DFT results

Calculations on MgMn5S3Se3 in No. 156 with MACE-MPA-0 (machine-learned potential) yield a conventional cell volume (12 atoms) of 297.9 Å³. Calculations on NaHCl2 in C2/m with PET-OMAD-S (machine-learned potential) yield a unit cell volume (Z = 2) of 184.6 Å³. Calculations on Ga2Te3 in No. 44 with MS1 yield a unit cell volume (Z = 2) of 327.7 Å³ and a volume per atom of 32.77 Å³. With PBE, we obtain for MoTiB2 in I41md a cell volume V of 165.5 Å³ and a number of formula units Z of 4. With LDA, we obtain for AlBP2 in P-4m2 a unit-cell volume (4 atoms) of 61.55 Å³ and a volume per atom of 15.39 Å³. With r2SCAN+rVV10, we obtain for MoSeS in P-3m1 a volume of the unit cell (Z = 4) of 231.7 Å³. Calculations on CsAgBr3 in No. 12 with r2SCAN yield a unit cell volume of 668.6 Å³ and a number of atoms in the cell of 20. With r2SCAN+D3(BJ), we obtain for hexagonal GaS a unit cell volume (Z = 4) of 171.5 Å³.